Calculated properties

Within r²SCAN, glassy yttrium hafnium oxide (Y$_{0.93}$Hf$_{0.07}$O$_{1.535}$) (remark: a learned potential made the glass) is found to have a static dielectric constant of 19.521.

amorphous Al55Si32Ti13 oxide was studied in r²SCAN (remark: a learned potential made the glass), where its static dielectric constant equals 7.501.